First-principles data

* PdMg₇ in C2/m: r²SCAN ρ 2.85 g/cm3, ΔE vs. competing phases 56 meV/atom, cohesive energy of the solid 2.17 eV atom⁻¹, D(EF) 0.26 per eV per atom
* LiCu3Ni4O8 in C2/m: r²SCAN ρ 6.47 g/cm3, ΔE vs. competing phases 55 meV/atom, cohesive energy of the solid 4.47 eV atom⁻¹, D(EF) 0.26 per eV per atom
* Ta₂AcLaO₈ in I4̄: r²SCAN ρ 8.05 g/cm3, ΔE vs. competing phases 24 meV/atom, cohesive energy of the solid 7.34 eV atom⁻¹
* K2Na2SiO4 in P-1: r²SCAN ρ 2.65 g/cm3, ΔE vs. competing phases 12 meV/atom, cohesive energy of the solid 4.44 eV atom⁻¹
* Cr₂Mn₂NiO₈ in Imm2: r²SCAN ρ 4.82 g/cm3, ΔE vs. competing phases 72 meV/atom, cohesive energy of the solid 5.14 eV atom⁻¹
* GaPdSr in Pnma: r²SCAN ρ 6.54 g/cm3, cohesive energy of the solid 3.59 eV atom⁻¹, D(EF) 0.62 per eV per atom
* CuLuTeSe in P2₁/m: r²SCAN ρ 7.21 g/cm3, cohesive energy of the solid 4.41 eV atom⁻¹
* γ-TiAl in P4/mmm: PBEsol ρ 3.939 g/cm3, average nearest-neighbor distance 2.798 angstrom, a-axis lattice constant 2.798 angstrom, lattice parameter c 4.031 angstrom, mean bond length between the Al site and its 12 nearest neighbours 2.815 angstrom [measured: TiAl (tetragonal P4/mmm): a = 2.831, c = 4.067 Å (phase in multiphase Ta-doped Ti-Al alloy, XRD Rietveld refinement); TiAl (γ, L1_0, P4/mmm): density = 3.837 g/cm³]
* Pb2OI2 in P21/m: r²SCAN+rVV10 ρ 6.73 g/cm3, ΔE vs. competing phases 76 meV/atom, cohesive energy of the solid 3.31 eV atom⁻¹
* RuTcTiSb in P4mm: r²SCAN+rVV10 ρ 9.83 g/cm3, ΔE vs. competing phases 201 meV/atom, cohesive energy of the solid 5.60 eV atom⁻¹, D(EF) 0.13 per eV per atom
* perovskite MnTlF₃: r²SCAN ρ 6.94 g/cm3, ΔE vs. competing phases -25 meV/atom, cohesive energy of the solid 4.13 eV atom⁻¹ [measured: density = 6.79 g/cm³ (cubic perovskite)]
* Ru2TiSi in Fm-3m: r²SCAN+rVV10 ρ 8.78 g/cm3, cohesive energy of the solid 6.76 eV atom⁻¹
* B3 BeTe, +1.2% equibiaxial strain in (110): PBEsol ρ 5.048 g/cm3, average nearest-neighbor distance 2.437 angstrom, shortest Te–X distance (X in the first shell) 2.437 angstrom, distance from Te to its farthest first-shell neighbor 2.451 angstrom, out-of-plane strain ε⊥ for the (110) orientation -0.573 % [measured: unstrained BeTe (zincblende, F-43m): density = 5.09 g/cm³ (calculated (X-ray) density)]
* BiAcO₂Se in Cm, nonmagnetic calculation: r²SCAN ρ 8.58 g/cm3, cohesive energy of the solid 5.01 eV atom⁻¹
* SnZrCs₂Te₄ in P2/c: r²SCAN+rVV10 ρ 5.42 g/cm3, ΔE vs. competing phases 9 meV/atom, cohesive energy of the solid 3.64 eV atom⁻¹
* URhB4 in Cmmm: r²SCAN ρ 10.31 g/cm3, ΔE vs. competing phases 15 meV/atom, cohesive energy of the solid 6.49 eV atom⁻¹, D(EF) 0.48 per eV per atom
* CH₄O₂Se in P1̄: r²SCAN+rVV10 ρ 2.58 g/cm3, ΔE vs. competing phases 333 meV/atom, cohesive energy of the solid 3.65 eV atom⁻¹
* PtPdSi in P6̄2m: r²SCAN ρ 12.67 g/cm3, cohesive energy of the solid 5.55 eV atom⁻¹, D(EF) 0.17 per eV per atom
* BaAu2Ge2 in P4/nmm: r²SCAN ρ 9.88 g/cm3, ΔE vs. competing phases 2 meV/atom, cohesive energy of the solid 3.85 eV atom⁻¹, D(EF) 0.41 per eV per atom
* V₄LiO₅ in Pm: r²SCAN+U ρ 5.05 g/cm3, D(EF) 0.241 per eV per atom
* PbO in P2₁3: r²SCAN ρ 9.37 g/cm3, ΔE vs. competing phases 59 meV/atom [measured: PbO (phase not stated): density = 9.5 g/cm³ (given as relative density)]
* SrNi2AcO6 in Fm-3m: r²SCAN ρ 7.75 g/cm3, ΔE vs. competing phases 67 meV/atom, cohesive energy of the solid 5.31 eV atom⁻¹, D(EF) 0.24 per eV per atom
* YCa₂N₂ in P3̄m1: r²SCAN ρ 3.28 g/cm3, ΔE vs. competing phases 12 meV/atom, cohesive energy of the solid 4.88 eV atom⁻¹, D(EF) 0.15 per eV per atom
* RhNi₂B in Cmcm: r²SCAN ρ 9.54 g/cm3, ΔE vs. competing phases 16 meV/atom, cohesive energy of the solid 5.46 eV atom⁻¹, D(EF) 0.84 per eV per atom
* Tb4Ni5Ga3 in Pm: PBE ρ 8.85 g/cm3, ΔE vs. competing phases 27 meV/atom, D(EF) 0.72 per eV per atom
* FeYCaTe₄ in Pmm2: r²SCAN ρ 4.91 g/cm3, ΔE vs. competing phases 115 meV/atom, cohesive energy of the solid 3.93 eV atom⁻¹, D(EF) 0.10 per eV per atom
* Li₅NaS₃ in Imm2: PBEsol ρ 1.719 g/cm3, average nearest-neighbor distance 2.437 angstrom, a-axis lattice constant 4.103 angstrom, length of lattice vector b 12.41 angstrom, lattice parameter c 5.839 angstrom, mean interatomic distance between lithium and its 4 nearest neighbouring atoms 2.506 angstrom
* RbPbCl3 in Amm2: r²SCAN+rVV10 ρ 4.56 g/cm3, ΔE vs. competing phases 57 meV/atom, cohesive energy of the solid 3.33 eV atom⁻¹
* B3 BeSe: r²SCAN ρ 4.25 g/cm3, ΔE vs. competing phases -939 meV/atom, cohesive energy of the solid 4.10 eV atom⁻¹ [measured: density = 4.315 g/cm³ (sphalerite), cohesive energy = 725 kJ/mol (heats of formation)]
* BiZnNa in P4/nmm: r²SCAN+rVV10 ρ 6.51 g/cm3, ΔE vs. competing phases 12 meV/atom, cohesive energy of the solid 2.05 eV atom⁻¹, D(EF) 0.11 per eV per atom
* MgLi₂SiSe₄ in P4̄2c: r²SCAN+rVV10 ρ 3.39 g/cm3, cohesive energy of the solid 3.71 eV atom⁻¹
* BiTe in P-3m1: r²SCAN+rVV10 ρ 8.00 g/cm3, ΔE vs. competing phases 3 meV/atom, cohesive energy of the solid 2.75 eV atom⁻¹, D(EF) 0.02 per eV per atom [measured: density = 8.16 g/cm³ (tsumoite, measured specific gravity)]